Computed values

Ba6Os2ON6 (R-3), (0001) surface, ending in Ba3OsN3 over O
functional: DFT (r2SCAN)
local magnetic moment of the topmost Os atoms: 0.18 μ_B

Y5Ta2O12 (C2/m, #12)
functional: DFT (r2SCAN)
DOS at EF with SOC: 0.06 per eV per atom
cohesive energy per atom with spin-orbit coupling (SOC): 7.29 eV atom⁻¹

Zr4Si2CN (P-3m1, #164), -0.75% biaxial strain in the (0001) plane
functional: MS0
volume: 15.6 Å3/atom

K2Pd3ThS6 (Fmmm, #69)
functional: r2SCAN+rVV10
energy above the ground-state hull: 17 meV atom⁻¹
cohesive energy (E_coh): 4.54 eV atom⁻¹
volumetric mass density: 4.72 g/cm^3
formation energy with SOC: -1.209 eV atom⁻¹

Tl2Pu2TiS6 (C2/m)
functional: hybrid DFT (HSE06)
calculated Eg (direct): 1.47 eV

HfZrGe2O8 (I-4m2)
functional: hybrid DFT (HSE06)
calculated band gap: 6.30 eV

Mg3Pt7 (C2/m, #12)
functional: DFT (r2SCAN)
unscreened Drude plasma energy: 3.92 eV
minimum Drude plasma frequency over polarization directions: 3.17 eV
lowest plasmon frequency: 23.64 eV
plasmonic quality factor −ε1/ε2 at 633 nm: 0.32
solar absorptance αs (opaque): 34 %
luminous transmittance of a 10 nm thick film: 21 %

RuNi3Cu2(11-20) surface (P3m1, #156), 7.6 Å film
functional: PET-OMat-S (machine-learned potential)
surface energy σ: 2.13 J/m²

NiAs-type AlP
functional: TM
volume: 15.6 Å3/atom

La3Pd8Au (R3m, #160)
functional: DFT (r2SCAN)
mean atoms-in-molecules (AIM) charge on La: 1.54 e
mean atoms-in-molecules (AIM) charge on Pd: -0.50 e
mean atoms-in-molecules (AIM) charge on Au: -0.58 e

K2NiF4-type K2MnF4
functional: r2SCAN+U
Néel transition temperature: 38 K
mean-field estimate of the ordering temperature: 93 K
asymptotic Curie temperature: -97 K
magnon bandwidth W: 9.6 meV
fastest spin-wave speed: 4.3 km s⁻¹
experimental value: Néel temperature = 42.3 K

Ni3Ta7O20 (P2/c)
functional: DFT (r2SCAN)
volume: 11.4 Å3/atom